Simulation summary

Y3Si4 (Immm)
functional: r2SCAN meta-GGA
unit cell volume: 286.9 Å³
number of formula units Z: 2

vanadium arsenide VAs4 (C2/c, no. 15)
functional: DFT-LDA
conventional cell volume: 369.4 Å³
number of formula units Z: 4
volume per atom: 18.47 Å³

cesium lanthanum iridium silicide CsLa3Ir3Si10 (Pmmn, no. 59)
functional: r2SCAN meta-GGA
cell volume (68 atoms): 1377 Å³

InMnSn (P4/nmm)
functional: HSE12s
volume of the conventional unit cell: 144.7 Å³
number of formula units Z: 2

palladium beryllium boride PdBe3B (P213, no. 198)
functional: r2SCAN meta-GGA
unit cell volume: 185.8 Å³
number of atoms in the cell: 20
volume per atom: 9.290 Å³

epsilon-SnAg3 (Pmmn, no. 59)
functional: PET-MAD-S 1.6 (machine-learned potential)
unit cell volume: 150.9 Å³
number of formula units Z: 2
volume per atom: 18.87 Å³

yttrium scandium oxide Y3ScO6 (R-3, no. 148)
functional: r2SCAN meta-GGA
cell volume V (hexagonal axes, 60 atoms): 846.2 Å³
volume per atom: 14.10 Å³

intermetallic CdVBi2 (R-3m, no. 166)
functional: GGA-PBE
volume of the unit cell (hexagonal axes, Z = 3): 316.3 Å³